First-principles data

monoclinic AsSe$_{2}$ [C2, monoclinic]
functional: r²SCAN+rVV10
hole DOS mass m$_{dh}$: 1.3 m₀
valence-band effective DOS at 300 K: 3.5e+19 cm⁻³
valence-band separation E$_{v1}$ − E$_{v2}$: 0.05 eV

monoclinic C1 Mn1 O7 S1 [P21/m]
functional: r²SCAN+U+rVV10
hole DOS mass m$_{dh}$: 13 m₀
valence-band effective DOS at 300 K: 1.2e+21 cm⁻³
splitting between the top valence band and the next same-spin band: 0.11 eV

Sr(OH)2·H2O [Pmc21]
functional: r²SCAN+rVV10
hole DOS mass m$_{dh}$: 4.9 m₀
valence-band effective DOS at 300 K: 2.7e+20 cm⁻³
valence-band separation E$_{v1}$ − E$_{v2}$: 0.04 eV

monoclinic CdGe$_{5}$Br$_{12}$ [C2/m, monoclinic]
functional: r²SCAN+rVV10
hole DOS mass m$_{dh}$: 4.5 m₀
valence-band effective DOS at 300 K: 2.4e+20 cm⁻³
valence-band separation E$_{v1}$ − E$_{v2}$: 0.00 eV

monoclinic C7H5CaNO5 [P21/c, #14]
functional: r²SCAN+rVV10
hole DOS mass m$_{dh}$: 12 m₀
valence-band effective DOS at 300 K: 1e+21 cm⁻³
valence-band separation E$_{v1}$ − E$_{v2}$: 0.00 eV

monoclinic SnGeS$_{3}$ [P2$_{1}$/c, monoclinic]
functional: r²SCAN+rVV10
hole DOS mass m$_{dh}$: 0.87 m₀
valence-band effective DOS at 300 K: 2e+19 cm⁻³
valence-band separation E$_{v1}$ − E$_{v2}$: 0.19 eV

paralaurionite (lead hydroxychloride)
functional: r²SCAN+rVV10
hole DOS mass m$_{dh}$: 3.1 m₀
valence-band effective DOS at 300 K: 1.3e+20 cm⁻³
valence-band separation E$_{v1}$ − E$_{v2}$: 0.34 eV

monoclinic HgTeCl [C2/m, monoclinic]
functional: r²SCAN+rVV10
hole DOS mass m$_{dh}$: 0.78 m₀
valence-band effective DOS at 300 K: 1.7e+19 cm⁻³
valence-band separation E$_{v1}$ − E$_{v2}$: 0.88 eV

monoclinic HfPaSe$_{4}$ [C2/m, monoclinic]
functional: r²SCAN+rVV10
hole DOS mass m$_{dh}$: 18 m₀
valence-band effective DOS at 300 K: 1.9e+21 cm⁻³
splitting between the top valence band and the next same-spin band: 1.30 eV

monoclinic uranyl selenite (UO$_{2}$(SeO$_{3}$)) [P2$_{1}$/m, monoclinic]
functional: r²SCAN+rVV10
hole DOS mass m$_{dh}$: 3.3 m₀
valence-band effective DOS at 300 K: 1.5e+20 cm⁻³
valence-band separation E$_{v1}$ − E$_{v2}$: 0.18 eV

monoclinic C$_{5}$H$_{7}$AgO$_{2}$ [P2$_{1}$/c, monoclinic]
functional: r²SCAN+rVV10
hole DOS mass m$_{dh}$: 6.4 m₀
valence-band effective DOS at 300 K: 4.1e+20 cm⁻³
valence-band separation E$_{v1}$ − E$_{v2}$: 0.04 eV

monoclinic HgPuO$_{8}$Te$_{2}$ [C2/m, monoclinic]
functional: r²SCAN+rVV10
hole DOS mass m$_{dh}$: 14 m₀
valence-band effective DOS at 300 K: 1.4e+21 cm⁻³
splitting between the top valence band and the next same-spin band: 0.00 eV

monoclinic SnKH [P2$_{1}$/m, monoclinic]
functional: r²SCAN+rVV10
hole DOS mass m$_{dh}$: 1.8 m₀
valence-band effective DOS at 300 K: 6.1e+19 cm⁻³
valence-band separation E$_{v1}$ − E$_{v2}$: 0.49 eV